First-principles data

Ca2Ag2Si (C2/c)
functional: r²SCAN
hull distance: 63 meV/atom
E_coh: 3.26 eV per atom
electronic density of states at the Fermi level N(EF): 0.26 per eV per atom
Sommerfeld parameter γ from the bare DOS at EF: 3.05 mJ/(mol K²)
volumetric mass density: 4.81 g/cm³

Li2Pt (P6/mmm)
functional: r²SCAN
hull distance: 0.0 meV/atom
E_coh: 3.50 eV per atom
electronic density of states at the Fermi level N(EF): 0.22 per eV per atom
Sommerfeld parameter γ from the bare DOS at EF: 1.56 mJ/(mol K²)
volumetric mass density: 8.68 g/cm³
formation energy with SOC: -0.531 eV per atom

Zr23IrN12 (Pmm2)
functional: a learned potential, harmonic, on a structure that the potential relaxed and DFT didn't
edge ratio ν_high/ν_low of the lowest-lying vibrational band gap predicted by an ML potential (1 for a gapless spectrum): 1.32
vibrational zero-point energy calculated with a machine learning force field: 53.8 meV/atom
MLIP vibrational entropy S_vib at 298 K: 842 J/(mol K)

IrPt (P4/nmm)
functional: PBEsol
lowest zone-center optical phonon frequency (negative if imaginary): 89.57 cm^-1
average linear thermal expansion coefficient at room temperature: 6.892 ppm/°C
overall Grueneisen parameter (T = 300 K): 2.413
Cp at room temperature: 50.30 J/(mol K)
entropy at 298.15 K: 75.16 J/(mol K)

K3Na2TeO6 (C2/m)
functional: r²SCAN
hull distance: 51 meV/atom
E_coh: 3.52 eV per atom
electronic density of states at the Fermi level N(EF): 0.81 per eV per atom
Sommerfeld parameter γ from the bare DOS at EF: 22.9 mJ/(mol K²)
volumetric mass density: 3.59 g/cm³
formation energy with SOC: -1.515 eV per atom

Y8CuZn2 (C2/m)
functional: r²SCAN
hull distance: 53 meV/atom
E_coh: 3.76 eV per atom
electronic density of states at the Fermi level N(EF): 0.65 per eV per atom
Sommerfeld parameter γ from the bare DOS at EF: 16.8 mJ/(mol K²)
volumetric mass density: 5.08 g/cm³

LaNb2Ga4 (I4/mmm)
functional: r²SCAN
hull distance: 115 meV/atom
E_coh: 4.50 eV per atom
electronic density of states at the Fermi level N(EF): 0.58 per eV per atom
Sommerfeld parameter γ from the bare DOS at EF: 9.59 mJ/(mol K²)
volumetric mass density: 7.57 g/cm³

MgZrN2 (R-3m)
functional: PBEsol
average linear thermal expansion coefficient at room temperature: 9.036 ppm/°C
overall Grueneisen parameter (T = 300 K): 1.807
Cp at room temperature: 77.56 J/(mol K)
entropy at 298.15 K: 66.72 J/(mol K)